Simulation summary

ordered BaW0.5Mo0.5O4 (I-4, No. 82); r2SCAN meta-GGA; vibrational free energy (50 K): 63 meV/atom; vibrational free energy (100 K): 60 meV/atom; vibrational free energy (200 K): 45 meV/atom; vibrational free energy (298 K): 23 meV/atom; vibrational free energy (600 K): -83 meV/atom; vibrational free energy (1000 K): -278 meV/atom